DFT results

Formula & Symmetry & Case & Method & Remark & Result & experimental value \\
\hline
CaO & Cmcm & - & r²SCAN & - & electron effective mass m* 0.57 m₀ & CaO (phase not stated): electron mass = 0.68 m_e (700 to 800 K, polaron, Hall mobility) \\
HfSiO4 & I41/amd & vacancy of Hf next to a vacancy of O & r²SCAN & the host may rearrange around v_Hf–v_O(+3); v_Hf–v_O(+3) may not be converged; the host may rearrange around v_Hf–v_O(+2) & triple donor level (3+/2+) above E$_v$ -0.22 eV & - \\
RbKCrO$_3$ & P-1 & - & r²SCAN+U & - & closest Cr–O contact distance 1.74 Å; closest K–O contact distance 2.63 Å; closest Rb–O contact distance 2.82 Å & - \\
theta-Ni2Si & P63/mmc & - & r²SCAN & - & unscreened free-carrier plasma energy ħω_p 5.66 eV; lowest principal unscreened plasma frequency 4.76 eV; lowest bulk plasmon energy 19.80 eV; Q$_{LSP}$ (−ε′/ε″) at 633 nm 0.18; solar absorptance at zero transmittance 43 %; VLT (10 nm film) 36 % & Ni2Si (Pnma): plasma energy = 2.4 eV (optical) \\
Hf2NbGa & - & (110) film, about 7 Å thick, with Al for the outermost Ga & GGA-PBEsol & - & E$_{vac}$ − E$_F$ 4.50 eV & - \\
C16H15N5O & P-1 & - & r²SCAN+rVV10 & - & distance to the convex hull 256 meV atom⁻¹; E$_{coh}$ 5.02 eV atom⁻¹; mass density 1.45 g/cm³ & - \\
Sr2ScSbO6 & P21/c & Sb on Sc's site, in the growth that favours it most & r²SCAN with HSE06 band edges & further charges may be stable & defect formation energy at the valence band maximum (q = +2) -5.25 eV; defect formation energy at the valence band maximum (q = +1) -1.68 eV; defect formation energy at the valence band maximum (q = 0) 1.55 eV & - \\
SiSe$_2$ & I4/mcm & substitutional arsenic on the selenium site, in the growth environment that most promotes this defect & r²SCAN+rVV10 with HSE06 band edges & - & defect formation energy at the valence band maximum (q = +1) 1.20 eV; defect formation energy at the valence band maximum (q = 0) 1.12 eV; defect formation energy at the valence band maximum (q = -1) 2.69 eV & - \\